Computed values

BiGa2S4 (space group P4/nnc) by r²SCAN => unit cell volume 700.3 Å³, number of formula units Z 4, volume per atom 25.01 Å³